Computed values

Calculations on ZrTiO4 (P2/c) with r²SCAN yield a single-axis r.m.s. amplitude of vibration of O at 0 K of 5.3 pm, a single-axis r.m.s. amplitude of vibration of O at 300 K of 7.1 pm, a single-axis r.m.s. amplitude of vibration of Ti at 0 K of 3.7 pm, a single-axis r.m.s. amplitude of vibration of Ti at 300 K of 5.7 pm, a single-axis r.m.s. amplitude of vibration of Zr at 0 K of 3.3 pm and a single-axis r.m.s. amplitude of vibration of Zr at 300 K of 5.8 pm.